Ag2CdGeTeSe3 (Cm), F on Te's site, in the growth that favours it most
functional: r2SCAN+rVV10 with HSE06 band edges
remark: further charges may be stable
formation energy (EF = Eg/2): 1.04 eV

monoclinic Bi3SbTe6 (P2_1/m), Bi monovacancy, Wyckoff position 2e at (0.42, 0.25, 0.86)
functional: r2SCAN+rVV10 with HSE06 band edges
remark: further charges may be stable
(1+/3-) thermodynamic transition level above the valence band edge: 0.45 eV
(1+/3-) thermodynamic transition level below the conduction band edge: 0.49 eV

hexagonal CrRu3 intermetallic (P6_3/mmc)
functional: r2SCAN
density of states at the Fermi level: 0.76 per eV per atom

rhombohedral W4Ru3 intermetallic (R3m)
functional: PBEsol
lowest Γ-point phonon frequency excluding acoustic modes (imaginary reported as negative): 73.54 1/cm

Fr2TlScF6 (Fm-3m)
functional: r2SCAN shifted to the HSE06 gap
long-wavelength index of refraction: 1.65
high-frequency dielectric constant ε∞: 2.72
index of refraction at 589 nm: 1.67
V-number: 47
direct-transition absorption onset at α = 1 × 10⁴ cm⁻¹: 6.56 eV
calculated E_onset − Eg: 0.30 eV

monoclinic MnPS3 (C2/m)
functional: vdW-DF-cx
remark: in its own antiferromagnetic order
total magnetic moment per atom: 0.0 μB per atom

monoclinic C3H9SBr (P2_1/m)
functional: r2SCAN+rVV10
G-modulus: 5.0 GPa
modulus of elasticity in tension: 13.1 GPa
Poisson ratio (ν): 0.32
density: 1.81 g/cm3
bulk modulus (K): 11.4 GPa
elastic anisotropy index Aᵁ: 4.2

tetragonal FeCu2Al2 intermetallic (I4/mmm), (001) face, slab: large
functional: r2SCAN
r²SCAN adsorption energy of H: -0.26 eV
r2SCAN Ead(CH3): 0.15 eV
atomic hydrogen adsorption energy minus CH3 adsorption energy from the r²SCAN meta-GGA: -0.41 eV

cubic La6C2BiSb (Fm-3m)
functional: SOGGA
atomic volume: 27 Å³ per atom

tetragonal titanium antimonide Ti3Sb (I4/mcm)
functional: r2SCAN
bulk modulus B0: 113 GPa

alpha-As2Se3, Ge substituting for As, 4e site at (0.37, 0.2, 0.76), most favorable growth conditions for the defect
functional: r2SCAN+rVV10 with HSE06 band edges
formation energy (EF = Eg/2): 0.65 eV

AcCuTe2 (P21/c)
functional: r2SCAN+rVV10
density: 7.60 g/cm3
formation energy with respect to competing phases: 77 meV/atom
energy of cohesion: 4.41 eV atom⁻¹